First-principles data

Calculations on BPSe2S2 (C2) with r2SCAN+rVV10 yield an E_f of -0.24 eV per atom.

With DFT-PBE, we obtain for Tb₃Nb₂B₁₀ (P6/mmm, No. 191) an E_f of -0.70 eV per atom.